Computed values

TlZnF3 [Pm-3m] was studied in PBEsol, where its volume of the conventional unit cell equals 69.65 Å³ and its number of atoms in the cell equals 5.
Within r²SCAN+D3(BJ), Ca2CdI6 [P-31m, #162] is found to have a volume of the conventional unit cell of 352.6 Å³ and a number of atoms in the cell of 9.
InSbTe3 [Cc] was studied in PBE, where its volume of the conventional unit cell (20 atoms) equals 769.9 Å³ and its volume per atom equals 38.49 Å³.
Within PBEsol, orthorhombic InS [Pnnm, #58] is found to have a volume of the conventional unit cell of 184.9 Å³, a number of atoms in the cell of 8 and a volume per atom of 23.11 Å³.
IrCo5 [Cmmm, #65] was studied in MACE-MPA-0 (machine-learned potential), where its volume of the conventional unit cell (12 atoms) equals 139.9 Å³ and its volume per atom equals 11.66 Å³.
Ta2Co [Fd-3m, #227] was studied in r2SCAN, where its volume of the conventional unit cell (96 atoms) equals 1509 Å³.
LiTl3Cl6 [Fm-3m, #225] was studied in r²SCAN+rVV10, where its volume of the conventional unit cell equals 1028 Å³ and its number of atoms in the cell equals 40.
Within optB88-vdW, LaPd2Ga2 [P4/nmm, #129] is found to have a volume of the conventional unit cell of 201.7 Å³, a number of atoms in the cell of 10 and a volume per atom of 20.17 Å³.